First-principles data

We ran PET-OMat-S (machine-learned potential) on Pt2Rh (P-3m1) and found that its conventional cell volume is 45.29 Å³ and its number of formula units Z is 1.
We ran PET-OMat-S (machine-learned potential) on ScAlO3 (R-3c) and found that its conventional cell volume (hexagonal axes) is 290.9 Å³, its number of formula units Z is 6 and its volume per atom is 9.696 Å³.
When CsZnAsS4 (I-4) is calculated with r2SCAN+rVV10, the conventional cell volume (Z = 2) is 389.8 Å³.
When CaBeC (P63/mmc) is calculated with r²SCAN, the conventional cell volume is 74.10 Å³, the number of atoms in the cell is 6 and the volume per atom is 12.35 Å³.
We ran r2SCAN+rVV10 on CdTe (Im-3) and found that its conventional cell volume (24 atoms) is 2297 Å³.
We ran r²SCAN on Sc2TiMnSi2 (P-4m2) (remark: doubtful) and found that its conventional cell volume (Z = 1) is 104.6 Å³.
When Ni2IrPt2 (R-3m) is calculated with r²SCAN, the conventional cell volume (hexagonal axes, 15 atoms) is 202.8 Å³ and the volume per atom is 13.52 Å³.
When Cs3SbS4 (Pnma) is calculated with r2SCAN+rVV10, the conventional cell volume (Z = 4) is 1144 Å³.
We ran r²SCAN on Cs4PtAu2 (Pnma) and found that its conventional cell volume is 1189 Å³ and its number of formula units Z is 4.
When MgLaPd2Zn (I-4m2) is calculated with r²SCAN, the conventional cell volume (10 atoms) is 202.5 Å³ and the volume per atom is 20.25 Å³.
We ran r²SCAN on SrMnAuP (P4/nmm) and found that its conventional cell volume (8 atoms) is 173.4 Å³.
We ran MACE-MPA-0 (machine-learned potential) on Chevrel-phase Mo3Se4 and found that its conventional cell volume (hexagonal axes) is 940.8 Å³ and its number of formula units Z is 6.
When La4As3 (I-43d) is calculated with r2SCAN+rVV10, the conventional cell volume (28 atoms) is 773.6 Å³ and the volume per atom is 27.63 Å³.
We ran WC on BaAg2Sn (R-3m) and found that its conventional cell volume (hexagonal axes, Z = 3) is 331.3 Å³.
When ZrNb3C4 (Pm-3m) is calculated with r²SCAN, the conventional cell volume is 93.23 Å³ and the number of atoms in the cell is 8.
When Ba3RuO5 (C2/m) is calculated with r²SCAN, the conventional cell volume is 600.1 Å³ and the number of formula units Z is 4.
When ordered In0.2Ga0.8P0.8Sb0.2 (R3m) is calculated with PET-MAD-S 1.6 (machine-learned potential), the conventional cell volume (hexagonal axes) is 686.9 Å³, the number of atoms in the cell is 30 and the volume per atom is 22.90 Å³.
We ran SCAN on CsCl-type CsBr (Pm-3m) and found that its conventional cell volume (Z = 1) is 79.63 Å³ and its volume per atom is 39.82 Å³.
When HgBeS2 (P-6m2) is calculated with rVV10, the conventional cell volume (8 atoms) is 162.4 Å³.
When Li3Au3Zn2 (Immm) is calculated with r²SCAN, the conventional cell volume (16 atoms) is 237.1 Å³ and the volume per atom is 14.82 Å³.
We ran PET-MAD-S 1.6 (machine-learned potential) on HfZr3Ti3Ga (P3m1) and found that its conventional cell volume (16 atoms) is 318.9 Å³ and its volume per atom is 19.93 Å³.
When Rb2CuInI6 (I4) is calculated with r2SCAN+rVV10, the conventional cell volume is 760.2 Å³ and the number of formula units Z is 2.
When Rb2S (P42/mnm) is calculated with r2SCAN+rVV10, the conventional cell volume is 277.9 Å³ and the number of atoms in the cell is 6.
When Ca2P2O7 (C2/m) is calculated with r2SCAN+D3(BJ), the conventional cell volume is 283.8 Å³ and the number of atoms in the cell is 22.
When K2NaCrF6 (Fm-3m) is calculated with MACE-MPA-0 (machine-learned potential), the conventional cell volume (Z = 4) is 611.5 Å³.
When Ba2SnMo2N4 (Cmcm) is calculated with r²SCAN, the conventional cell volume (36 atoms) is 817.2 Å³.
We ran r²SCAN on CsNaSi2O5 (Pna21) and found that its conventional cell volume (Z = 8) is 1131 Å³ and its volume per atom is 15.71 Å³.
We ran r²SCAN on Cr2Ir3 (P-3m1) and found that its conventional cell volume is 69.05 Å³ and its number of atoms in the cell is 5.
We ran PBEsol on Zr3InB (Pm-3m) and found that its conventional cell volume is 98.27 Å³, its number of formula units Z is 1 and its volume per atom is 19.65 Å³.
We ran r²SCAN on Zr5Zn (P-62m) and found that its conventional cell volume is 131.1 Å³ and its number of atoms in the cell is 6.
We ran MACE-MPA-0 (machine-learned potential) on MgZn4O8 (F-43m) and found that its conventional cell volume (52 atoms) is 638.3 Å³.
When Ce3NdY2N6 (C2/m) is calculated with r²SCAN, the conventional cell volume (Z = 2) is 381.6 Å³.